Simulation summary

Formula	Space group	Case	expt.	Functional	Remark	Result
W	Im-3m	-1.5% uniaxial strain along [110], other dimensions held	unstrained W (Im-3m): band gap 0 eV (a metal, no gap)	DFT-HSE06	-	computed band gap E_g 0.00 eV
MnNi4Ga3	R-3m	-	-	DFT-r2SCAN	-	saturation magnetization 0.56 T; spin polarization of the density of states at the Fermi level -25 %
LaCuOS	P4/nmm	under 5 GPa	LaCuOS (ZrCuSiAs type, P4/nmm) at ambient pressure: band gap 3.1 eV (direct)	DD-RSH-CAM	-	computed band gap E_g 3.46 eV
Li3CeBr6	C2	-	-	r2SCAN+U shifted to the HSE06 gap	-	photon energy at which the direct absorption coefficient reaches 1 μm⁻¹ 6.11 eV; computed excess of the optical onset over the energy gap 1.31 eV; photon energy at which the direct absorption coefficient reaches 10 μm⁻¹ 7.14 eV; α at 589 nm (direct transitions only) 0.00 per μm; theoretical maximum power conversion efficiency of a 0.5 μm thick solar cell from direct absorption 0.0 %
CdInSbS	R3m	(10-11)-oriented surface, terminated by Cd over Sb and, on the other side, terminated by S over In	-	r2SCAN+rVV10	-	mean E_surf 0.62 J m⁻²; mean direction-averaged surface stress (tensile positive) -0.4 N/m
LaTa2Sn2	I4/mmm	-	-	DFT-r2SCAN	-	DOS within ~0.4 eV of E_F 0.370 states/eV per atom
Mg8CuGa2	C2/m	-	-	DFT-r2SCAN	-	hyperbolic spectral bandwidth Δ(ħω) 0.00 eV; average interband dielectric loss factor ε″ over the 800–2500 nm band 52
P63/mmc Tm(0001) on Fd-3m LaMg2(110), fit 3	-	-	-	r2SCAN+rVV10	-	work of separation (WoS) 2.04 J m⁻²; closest atomic contact across the interface 3.14 Å; contact potential difference V_CPD 0.268 eV
KMgBO3	P213	negative charge carriers (e⁻)	-	r2SCAN+SOC	-	Seebeck coefficient at 600 K and a carrier concentration of 1e+18 cm⁻³ -504 μV/K; Seebeck coefficient at 600 K and a carrier concentration of 1e+19 cm⁻³ -308 μV/K; Seebeck coefficient at 600 K and a carrier concentration of 1e+20 cm⁻³ -132 μV/K
HgMnGa4Se8	C2	-	-	r2SCAN+rVV10	-	mean atomic volume 25.1 Å^3/atom
La3Mg2Pt3	P63/mcm	-	-	DFT-r2SCAN	-	N(E_F) with SOC 0.60 per eV per atom; E_coh with spin-orbit coupling 4.75 eV/atom
Y3ScPd4	Pmmm	-	-	DFT-r2SCAN	-	mean atomic volume 20.6 Å^3/atom
Cu2ZnSnO4	C2/m	-	-	DFT-HSE06	-	ΔH_f -1.18 eV/atom
Al15ZrW8O48	P1	-	-	DFT-HSE06	the magnetic order is undecided	total magnetic moment per atom 0.01 Bohr magnetons per atom
Y3GaC3	Pmma	-	-	DFT-r2SCAN	-	CIELAB lightness L* 69; a* coordinate in CIELAB color space 1; b* value -3; C* (CIELAB color) 3
Zr2B	R3m	-	-	HISS	-	mean atomic volume 17.1 Å^3/atom